Calculated properties

According to r²SCAN, Sn$_2$Ga$_3$IrY$_3$ (P$\bar{6}$2m, #189) has an electric field gradient V$_{zz}$ at Y of 2.29 ×10²¹ V/m², a (V$_{xx}$ − V$_{yy}$)/V$_{zz}$ at the Y site of 0.05, an electric field gradient V$_{zz}$ at Ga of -9.76 ×10²¹ V/m², a (V$_{xx}$ − V$_{yy}$)/V$_{zz}$ at the Ga site of 0.08, a Ga quadrupolar coupling constant C$_Q$ (absolute value) of 40.4 MHz and a highest Ga NQR frequency of 20.2 MHz. According to r²SCAN, NiY$_2$Ge$_3$ (Pmm2, #25) has an electric field gradient V$_{zz}$ at Ni of -2.34 ×10²¹ V/m², a (V$_{xx}$ − V$_{yy}$)/V$_{zz}$ at the Ni site of 0.12, a Ni quadrupolar coupling constant C$_Q$ (absolute value) of 9.17 MHz and a highest Ni NQR frequency of 4.60 MHz. At the r²SCAN level, InIr$_2$Zr$_2$ (P4/mbm, #127) shows an electric field gradient V$_{zz}$ at Zr of 9.73 ×10²¹ V/m², a (V$_{xx}$ − V$_{yy}$)/V$_{zz}$ at the Zr site of 0.45, a Zr quadrupolar coupling constant C$_Q$ (absolute value) of 41.4 MHz, a highest Zr NQR frequency of 12.0 MHz, an electric field gradient V$_{zz}$ at In of 6.66 ×10²¹ V/m² and a (V$_{xx}$ − V$_{yy}$)/V$_{zz}$ at the In site of 0.00. At the r²SCAN level, Cu$_6$PdMn (P$\bar{6}$m2, #187) shows an electric field gradient V$_{zz}$ at Mn of -0.23 ×10²¹ V/m², a (V$_{xx}$ − V$_{yy}$)/V$_{zz}$ at the Mn site of 0.00, a Mn quadrupolar coupling constant C$_Q$ (absolute value) of 1.83 MHz, a highest Mn NQR frequency of 0.549 MHz, an electric field gradient V$_{zz}$ at Pd of 1.81 ×10²¹ V/m² and a (V$_{xx}$ − V$_{yy}$)/V$_{zz}$ at the Pd site of 0.00. At the r²SCAN level, Ru$_2$SrSb$_2$ (I4/mmm, #139) shows an electric field gradient V$_{zz}$ at Sr of -4.62 ×10²¹ V/m², a (V$_{xx}$ − V$_{yy}$)/V$_{zz}$ at the Sr site of 0.00, a Sr quadrupolar coupling constant C$_Q$ (absolute value) of 34.1 MHz, a highest Sr NQR frequency of 5.68 MHz, an electric field gradient V$_{zz}$ at Ru of -0.23 ×10²¹ V/m² and a (V$_{xx}$ − V$_{yy}$)/V$_{zz}$ at the Ru site of 0.00. According to r²SCAN, Sc$_5$GeS$_4$ (I4/m, #87) has an electric field gradient V$_{zz}$ at Ge of 1.48 ×10²¹ V/m², a (V$_{xx}$ − V$_{yy}$)/V$_{zz}$ at the Ge site of 0.00, a Ge quadrupolar coupling constant C$_Q$ (absolute value) of 7.03 MHz, a highest Ge NQR frequency of 1.17 MHz, an electric field gradient V$_{zz}$ at S of 0.42 ×10²¹ V/m² and a (V$_{xx}$ − V$_{yy}$)/V$_{zz}$ at the S site of 0.83. At the r²SCAN level, La$_3$Ge$_3$Si$_2$ (Cmcm, #63) shows an electric field gradient V$_{zz}$ at Si of -4.75 ×10²¹ V/m² and a (V$_{xx}$ − V$_{yy}$)/V$_{zz}$ at the Si site of 0.09. According to r²SCAN, Pd4Au3Sn (I4/mmm) has an electric field gradient V$_{zz}$ at Pd of -4.69 ×10²¹ V/m², a (V$_{xx}$ − V$_{yy}$)/V$_{zz}$ at the Pd site of 0.09, a Pd quadrupolar coupling constant C$_Q$ (absolute value) of 74.8 MHz, a highest Pd NQR frequency of 22.4 MHz, an electric field gradient V$_{zz}$ at Sn of -7.40 ×10²¹ V/m² and a (V$_{xx}$ − V$_{yy}$)/V$_{zz}$ at the Sn site of 0.00. At the r2SCAN+rVV10 level, C$_{12}$H$_{16}$Cl$_2$CuN$_4$O$_8$ (P$\bar{1}$, #2) shows an electric field gradient V$_{zz}$ at Cu of -5.90 ×10²¹ V/m², a (V$_{xx}$ − V$_{yy}$)/V$_{zz}$ at the Cu site of 0.35, a Cu quadrupolar coupling constant C$_Q$ (absolute value) of 31.4 MHz, a highest Cu NQR frequency of 16.0 MHz, an electric field gradient V$_{zz}$ at Cl of -0.52 ×10²¹ V/m² and a (V$_{xx}$ − V$_{yy}$)/V$_{zz}$ at the Cl site of 0.66. At the r²SCAN level, PtKAtO$_6$ (P312, #149) shows an electric field gradient V$_{zz}$ at O of -14.9 ×10²¹ V/m², a (V$_{xx}$ − V$_{yy}$)/V$_{zz}$ at the O site of 0.61, an O quadrupolar coupling constant C$_Q$ (absolute value) of 9.20 MHz and a highest O NQR frequency of 2.60 MHz. At the r²SCAN level, Ti2Ru5SiB2 (P4/mbm) shows an electric field gradient V$_{zz}$ at Ti of -2.15 ×10²¹ V/m², a (V$_{xx}$ − V$_{yy}$)/V$_{zz}$ at the Ti site of 0.92, a Ti quadrupolar coupling constant C$_Q$ (absolute value) of 12.9 MHz, a highest Ti NQR frequency of 2.51 MHz, an electric field gradient V$_{zz}$ at Si of 2.60 ×10²¹ V/m² and a (V$_{xx}$ − V$_{yy}$)/V$_{zz}$ at the Si site of 0.00. At the r²SCAN level, TaCrZn (R-3m) shows an electric field gradient V$_{zz}$ at Zn of -2.20 ×10²¹ V/m², a (V$_{xx}$ − V$_{yy}$)/V$_{zz}$ at the Zn site of 0.43, a Zn quadrupolar coupling constant C$_Q$ (absolute value) of 6.49 MHz and a highest Zn NQR frequency of 1.88 MHz. According to r²SCAN, NaTb(SO$_4$)$_2$·H$_2$O (P3$_1$21, #152) has an electric field gradient V$_{zz}$ at Na of -1.01 ×10²¹ V/m², a (V$_{xx}$ − V$_{yy}$)/V$_{zz}$ at the Na site of 0.67, a Na quadrupolar coupling constant C$_Q$ (absolute value) of 2.55 MHz, a highest Na NQR frequency of 1.37 MHz, an electric field gradient V$_{zz}$ at H of 4.18 ×10²¹ V/m² and a (V$_{xx}$ − V$_{yy}$)/V$_{zz}$ at the H site of 0.12. At the r²SCAN level, TiW2B2 (P4/mbm) shows an electric field gradient V$_{zz}$ at Ti of -2.19 ×10²¹ V/m², a (V$_{xx}$ − V$_{yy}$)/V$_{zz}$ at the Ti site of 0.00, a Ti quadrupolar coupling constant C$_Q$ (absolute value) of 13.1 MHz, a highest Ti NQR frequency of 2.80 MHz, an electric field gradient V$_{zz}$ at W of -6.07 ×10²¹ V/m² and a (V$_{xx}$ − V$_{yy}$)/V$_{zz}$ at the W site of 0.04. According to r²SCAN, Ga$_8$CoLu$_2$ (P4/mmm, #123) has an electric field gradient V$_{zz}$ at Lu of -0.97 ×10²¹ V/m², a (V$_{xx}$ − V$_{yy}$)/V$_{zz}$ at the Lu site of 0.00, a Lu quadrupolar coupling constant C$_Q$ (absolute value) of 81.7 MHz and a highest Lu NQR frequency of 17.5 MHz. At the r²SCAN level, Cr$_{22}$MoC$_6$ (Fm$\bar{3}$m, #225) shows an electric field gradient V$_{zz}$ at Mo of 1.60 ×10²¹ V/m², a (V$_{xx}$ − V$_{yy}$)/V$_{zz}$ at the Mo site of 0.90, a Mo quadrupolar coupling constant C$_Q$ (absolute value) of 0.850 MHz, a highest Mo NQR frequency of 0.229 MHz, an electric field gradient V$_{zz}$ at C of 0.64 ×10²¹ V/m² and a (V$_{xx}$ − V$_{yy}$)/V$_{zz}$ at the C site of 0.31. At the r²SCAN level, Ni$_2$FeLa (R$\bar{3}$m, #166) shows an electric field gradient V$_{zz}$ at Ni of 4.88 ×10²¹ V/m², a (V$_{xx}$ − V$_{yy}$)/V$_{zz}$ at the Ni site of 0.00, a Ni quadrupolar coupling constant C$_Q$ (absolute value) of 19.1 MHz and a highest Ni NQR frequency of 9.57 MHz. According to r2SCAN+rVV10, Tl$_3$SbBr$_6$ (P2$_1$/c, #14) has an electric field gradient V$_{zz}$ at Sb of -0.70 ×10²¹ V/m², a (V$_{xx}$ − V$_{yy}$)/V$_{zz}$ at the Sb site of 0.52, a Sb quadrupolar coupling constant C$_Q$ (absolute value) of 9.16 MHz and a highest Sb NQR frequency of 2.62 MHz. According to r²SCAN, SnAl$_2$Pd$_8$ (Immm, #71) has an electric field gradient V$_{zz}$ at Al of 0.79 ×10²¹ V/m², a (V$_{xx}$ − V$_{yy}$)/V$_{zz}$ at the Al site of 0.93, an Al quadrupolar coupling constant C$_Q$ (absolute value) of 2.81 MHz, a highest Al NQR frequency of 0.753 MHz, an electric field gradient V$_{zz}$ at Sn of -3.80 ×10²¹ V/m² and a (V$_{xx}$ − V$_{yy}$)/V$_{zz}$ at the Sn site of 0.10. According to r²SCAN, Pd$_4$SrO$_8$ (R$\bar{3}$m, #166) has an electric field gradient V$_{zz}$ at Sr of -13.7 ×10²¹ V/m², a (V$_{xx}$ − V$_{yy}$)/V$_{zz}$ at the Sr site of 0.01, a Sr quadrupolar coupling constant C$_Q$ (absolute value) of 101 MHz and a highest Sr NQR frequency of 16.8 MHz. At the r2SCAN+U level, Ba2LaWO6 (P21/c) shows an electric field gradient V$_{zz}$ at Ba of -7.02 ×10²¹ V/m², a (V$_{xx}$ − V$_{yy}$)/V$_{zz}$ at the Ba site of 0.38, a Ba quadrupolar coupling constant C$_Q$ (absolute value) of 40.1 MHz, a highest Ba NQR frequency of 20.5 MHz, an electric field gradient V$_{zz}$ at La of 7.56 ×10²¹ V/m² and a (V$_{xx}$ − V$_{yy}$)/V$_{zz}$ at the La site of 0.39. According to r²SCAN, ZnAgBa (P6$_3$/mmc, #194) has an electric field gradient V$_{zz}$ at Ba of -3.76 ×10²¹ V/m², a (V$_{xx}$ − V$_{yy}$)/V$_{zz}$ at the Ba site of 0.00, a Ba quadrupolar coupling constant C$_Q$ (absolute value) of 21.5 MHz, a highest Ba NQR frequency of 10.7 MHz, an electric field gradient V$_{zz}$ at Ag of 8.86 ×10²¹ V/m² and a (V$_{xx}$ − V$_{yy}$)/V$_{zz}$ at the Ag site of 0.00. According to r2SCAN+U+rVV10, CoBr$_2$·2H$_2$O (C2/m, #12) has an electric field gradient V$_{zz}$ at Co of -11.8 ×10²¹ V/m², a (V$_{xx}$ − V$_{yy}$)/V$_{zz}$ at the Co site of 0.40, a Co quadrupolar coupling constant C$_Q$ (absolute value) of 119 MHz, a highest Co NQR frequency of 25.2 MHz, an electric field gradient V$_{zz}$ at O of -16.1 ×10²¹ V/m² and a (V$_{xx}$ − V$_{yy}$)/V$_{zz}$ at the O site of 0.56. According to r²SCAN, Ac3PaP2N8 (P-3m1) has an electric field gradient V$_{zz}$ at Pa of -18.7 ×10²¹ V/m², a (V$_{xx}$ − V$_{yy}$)/V$_{zz}$ at the Pa site of 0.00, an electric field gradient V$_{zz}$ at P of -4.33 ×10²¹ V/m² and a (V$_{xx}$ − V$_{yy}$)/V$_{zz}$ at the P site of 0.00. At the r²SCAN level, La$_2$PbS$_4$ (I$\bar{4}$2d, #122) shows an electric field gradient V$_{zz}$ at S of 2.93 ×10²¹ V/m², a (V$_{xx}$ − V$_{yy}$)/V$_{zz}$ at the S site of 0.76, a S quadrupolar coupling constant C$_Q$ (absolute value) of 4.92 MHz and a highest S NQR frequency of 2.68 MHz. According to r2SCAN+rVV10, Pt$_2$SrBa$_3$ (C2/m, #12) has an electric field gradient V$_{zz}$ at Sr of 0.97 ×10²¹ V/m², a (V$_{xx}$ − V$_{yy}$)/V$_{zz}$ at the Sr site of 0.27, a Sr quadrupolar coupling constant C$_Q$ (absolute value) of 7.15 MHz and a highest Sr NQR frequency of 1.18 MHz. At the r²SCAN level, SnPdRhLaSb (P4/nmm, #129) shows an electric field gradient V$_{zz}$ at Sb of 0.78 ×10²¹ V/m², a (V$_{xx}$ − V$_{yy}$)/V$_{zz}$ at the Sb site of 0.00, a Sb quadrupolar coupling constant C$_Q$ (absolute value) of 10.2 MHz and a highest Sb NQR frequency of 3.05 MHz. At the r2SCAN+rVV10 level, Sr4N2Te (Cmcm) shows an electric field gradient V$_{zz}$ at N of -1.23 ×10²¹ V/m², a (V$_{xx}$ − V$_{yy}$)/V$_{zz}$ at the N site of 0.21, a N quadrupolar coupling constant C$_Q$ (absolute value) of 0.610 MHz, a highest N NQR frequency of 0.490 MHz, an electric field gradient V$_{zz}$ at Te of -13.2 ×10²¹ V/m² and a (V$_{xx}$ − V$_{yy}$)/V$_{zz}$ at the Te site of 0.18. At the r²SCAN level, Ca$_6$Sr$_5$Ba$_2$ (Pbam, #55) shows an electric field gradient V$_{zz}$ at Ba of -1.08 ×10²¹ V/m², a (V$_{xx}$ − V$_{yy}$)/V$_{zz}$ at the Ba site of 0.93, a Ba quadrupolar coupling constant C$_Q$ (absolute value) of 6.14 MHz and a highest Ba NQR frequency of 3.48 MHz. At the r²SCAN level, BiTaO4 (Pnna) shows an electric field gradient V$_{zz}$ at Bi of -49.4 ×10²¹ V/m², a (V$_{xx}$ − V$_{yy}$)/V$_{zz}$ at the Bi site of 0.30, a Bi quadrupolar coupling constant C$_Q$ (absolute value) of 504 MHz, a highest Bi NQR frequency of 83.4 MHz, an electric field gradient V$_{zz}$ at Ta of -5.56 ×10²¹ V/m² and a (V$_{xx}$ − V$_{yy}$)/V$_{zz}$ at the Ta site of 0.79. At the r²SCAN level, TaAlCaO$_5$ (P2$_1$/c, #14) shows an electric field gradient V$_{zz}$ at Ca of 5.74 ×10²¹ V/m², a (V$_{xx}$ − V$_{yy}$)/V$_{zz}$ at the Ca site of 0.34, a Ca quadrupolar coupling constant C$_Q$ (absolute value) of 5.67 MHz, a highest Ca NQR frequency of 1.20 MHz, an electric field gradient V$_{zz}$ at Al of 0.88 ×10²¹ V/m² and a (V$_{xx}$ − V$_{yy}$)/V$_{zz}$ at the Al site of 0.79. At the r2SCAN+rVV10 level, PbTlPS$_4$ (Pnma, #62) shows an electric field gradient V$_{zz}$ at Tl of 5.01 ×10²¹ V/m², a (V$_{xx}$ − V$_{yy}$)/V$_{zz}$ at the Tl site of 0.53, an electric field gradient V$_{zz}$ at Pb of 17.9 ×10²¹ V/m², a (V$_{xx}$ − V$_{yy}$)/V$_{zz}$ at the Pb site of 0.45, an electric field gradient V$_{zz}$ at P of 0.44 ×10²¹ V/m² and a (V$_{xx}$ − V$_{yy}$)/V$_{zz}$ at the P site of 0.25.